Calculated properties

We ran PBEsol on Fe3Pt (Immm) (remark: doubtful) and found that its MAE per atom (> 0 for easy axis) is 0.331 meV per atom and its magnetocrystalline anisotropy constant K (K > 0 for an easy axis) is 4.269 MJ/m³.